DFT results

orthorhombic ordered RbI0.75Br0.25 (space group Cmmm, orthorhombic) by r²SCAN+rVV10 -> unit cell volume (16 atoms) 744.5 Å³
NiFeHf3Mo17S39 (space group P1) by r2SCAN -> unit cell volume (61 atoms) 1150 Å³
monoclinic Cd4Te3S (space group Cm, monoclinic) by Stillinger-Weber (force field) -> conventional cell volume 504.2 Å³, number of formula units Z 2
monoclinic PbNi(CN)4 (space group P2/c, monoclinic) by r²SCAN+rVV10 -> unit-cell volume 333.0 Å³, number of formula units Z 2, volume per atom 16.65 Å³